Computed values

Crystal & Space group & Functional & Remark & Result \\
\hline
LuFe$_2$Ge$_2$ & I4/mmm & r2SCAN & - & unit cell volume 161.4 Å³; number of atoms in the cell 10 \\
HfZr$_3$Si$_4$O$_4$ & I4mm & PBEsol & - & unit cell volume 310.3 Å³; number of formula units Z 2 \\
CaNi$_5$N$_4$ & Pmm2 & r2SCAN & - & cell volume (Z = 2) 302.8 Å³ \\
SrGeSb & R3 & PBEsol & - & unit cell volume (hexagonal axes) 1084 Å³; number of atoms in the cell 36 \\
KTaMoSe4 & Pmm2 & r²SCAN+rVV10 & - & unit cell volume 340.2 Å³; number of atoms in the cell 14 \\
Cd$_4$TeS$_3$ & P-43m & PBEsol & - & volume of the conventional unit cell 215.8 Å³; number of formula units Z 1; volume per atom 26.97 Å³ \\
In$_4$Al$_4$As$_7$Sb & Pm & MACE-MPA-0 (machine-learned potential) & - & unit-cell volume 431.8 Å³; number of atoms in the cell 16; volume per atom 26.99 Å³ \\
ScCuS$_2$ & P3m1 & r²SCAN+D3(BJ)-ATM & - & unit-cell volume 71.47 Å³; number of formula units Z 1 \\
GaNbO$_4$ & P-4m2 & PBEsol & - & conventional cell volume 60.88 Å³; number of atoms in the cell 6 \\
Pt$_4$SiGe$_3$ & Pmm2 & SOGGA & - & conventional cell volume 155.3 Å³; number of formula units Z 1; volume per atom 19.41 Å³ \\
NiFe2SiO6 & C2/m & r²SCAN+U & - & cell volume (80 atoms) 816.0 Å³; volume per atom 10.20 Å³ \\
In$_2$GaSb$_3$ & P3m1 & HSE06 & - & unit cell volume (Z = 2) 395.3 Å³ \\
Li2CrO3 & P2/c & r²SCAN+U & - & unit cell volume (24 atoms) 231.1 Å³; volume per atom 9.630 Å³ \\
FeTa2O6 & C2/m & MACE-MPA-0 (machine-learned potential) & - & volume of the unit cell (Z = 2) 231.8 Å³ \\
B1 ZnTe & - & SevenNet-l3i5 (machine-learned potential) & - & unit cell volume (Z = 4) 192.2 Å³; volume per atom 24.03 Å³ \\
Ti$_2$ZnO & P6$_3$/mmc & r²SCAN+rVV10 & - & unit cell volume 101.9 Å³; number of formula units Z 2 \\
MgCdZn$_4$S$_6$ & P3m1 & PBEsol & - & unit cell volume 247.9 Å³; number of formula units Z 1 \\
Mg2GdAu & I4/mmm & PBEsol+U & - & cell volume (8 atoms) 163.1 Å³ \\
Cs$_2$NaLi$_3$Sb$_2$ & Pm & r²SCAN+rVV10 & - & unit cell volume (8 atoms) 263.4 Å³ \\
beta-Sn & I41/amd & optB88-vdW & - & conventional cell volume (4 atoms) 121.4 Å³ \\
PbO$_2$ & P4$_2$/nmc & PBE & - & cell volume V 82.26 Å³; number of atoms in the cell 6; volume per atom 13.71 Å³ \\
BaAg$_2$SnS$_3$Se & P1 & HSE06 & - & conventional cell volume (8 atoms) 211.7 Å³; volume per atom 26.47 Å³ \\
MgZn$_2$O$_3$ & Fmmm & PBEsol & doubtful: it relaxed to a cell whose proportions differ from the given one's by over 8% & unit cell volume (Z = 4) 231.2 Å³ \\
BaCaTe2 & R3m & PET-MAD-S 1.6 (machine-learned potential) & - & unit cell volume (hexagonal axes) 453.4 Å³; number of atoms in the cell 12 \\